DFT results

Na2Li2TiS2O2 (C2/m) by r2SCAN → unit cell volume 248.0 Å³, number of formula units Z 2
CoPtCu3 (Cm) by r2SCAN → cell volume V 124.5 Å³, number of atoms in the cell 10